First-principles data

[DFT-r2SCAN] Au3Sn2 in No. 164: cell volume per atom = 22.4 A^3/atom